At the r²SCAN+U+rVV10 level, Rb3TiCl6 [C2/c] shows a hull distance of 0.0 meV/atom and a volumetric mass density of 2.98 g/cm3.

At the r2SCAN meta-GGA level, Y2AuC [P6_3/mmc] shows a DOS at the Fermi level of 0.64 per eV per atom.

According to r2SCAN meta-GGA, ZnIn3 [Pnma] has a PDOS(E_F) of zinc 3d orbitals per eV per atom of Zn of 0.009, a PDOS(E_F) of indium 5s orbitals per eV per atom of In of 0.12 and a PDOS(E_F) of indium 5p orbitals per eV per atom of In of 0.37.

According to r2SCAN meta-GGA, CaNi6B4 [P-3m1] has an interband imaginary permittivity ε″ at 3 eV of 12 and an interband imaginary permittivity ε″ at 5 eV of 5.7.